Computed values

Task: estimate the r²SCAN result for Hf2Rh in Fd-3m.
Answer: average Bader charge of Hf 1.15 e and average Bader charge of Rh -2.29 e

Task: estimate the r²SCAN result for monoclinic Al₆Hf₂Ge in C2/m, No. 12.
Answer: average Bader charge of Hf 0.96 e, average Bader charge of Al -0.11 e and average Bader charge of Ge -1.26 e

Task: estimate the r2SCAN+U result for orthorhombic MoAlO₄ in Cmmm, No. 65.
Answer: average Bader charge of Al 2.60 e, average Bader charge of Mo 2.71 e and average Bader charge of O -1.33 e

Q: What does r²SCAN give for orthorhombic SrMgF₄ (strontium magnesium fluoride) in Cmcm, No. 63?
A: The average Bader charge of Sr is 1.75 e, the average Bader charge of Mg is 1.79 e and the average Bader charge of F is -0.88 e.

Q: What does r2SCAN+U give for monoclinic NiCdCl₅ in C2/c, No. 15?
A: The average Bader charge of Cd is 1.23 e, the average Bader charge of Ni is 1.17 e and the average Bader charge of Cl is -0.48 e.

Task: estimate the r²SCAN result for tetragonal Tl₂SeCl₂F₄ in I4/mmm, No. 139.
Answer: average Bader charge of Tl 0.86 e, average Bader charge of Se 1.99 e, average Bader charge of Cl -0.48 e and average Bader charge of F -0.69 e

Q: What does r²SCAN give for Co5GaAl2B2 in P4/mbm?
A: The average Bader charge of Co is -0.64 e, the average Bader charge of Ga is 0.19 e, the average Bader charge of Al is 2.09 e and the average Bader charge of B is -0.59 e.

Task: estimate the r²SCAN result for cubic Tl₃Dy in Pm3̄m, No. 221.
Answer: average Bader charge of Dy 1.46 e and average Bader charge of Tl -0.49 e

Task: estimate the r²SCAN result for tetragonal IrCoYGe₂ in I4̄m2, No. 119.
Answer: average Bader charge of Y 1.75 e, average Bader charge of Co -0.09 e, average Bader charge of Ir -1.19 e and average Bader charge of Ge -0.24 e

Q: What does r²SCAN give for cubic InNi₂Mg₃ in Fd3̄m, No. 227?
A: The average Bader charge of Mg is 1.41 e, the average Bader charge of Ni is -1.93 e and the average Bader charge of In is -0.38 e.

Task: estimate the r²SCAN result for monoclinic Ca₃P₁₄ in P2₁/c, No. 14.
Answer: average Bader charge of Ca 1.52 e and average Bader charge of P -0.33 e

Task: estimate the r²SCAN result for monoclinic Ga₄Pt₂Sc₃ in C2/m, No. 12.
Answer: average Bader charge of Sc 1.58 e, average Bader charge of Pt -1.84 e and average Bader charge of Ga -0.26 e